tetragonal Sc5GeTe4 in I4/m; PET-MAD-S 1.6 (machine-learned potential); unit cell volume: 493.5 Å³; number of atoms in the cell: 20
tetragonal ZnCrSi4O10 in P4/ncc; HSE06 hybrid DFT; unit cell volume (Z = 4): 776.0 Å³; volume per atom: 12.13 Å³
rhombohedral KBiTe in R-3m; optB86b-vdW; unit cell volume (hexagonal axes): 810.9 Å³; number of formula units Z: 6
Cs5AgCl4 in I4/mmm; PET-MAD-S 1.6 (machine-learned potential); unit cell volume (Z = 2): 884.6 Å³; volume per atom: 44.23 Å³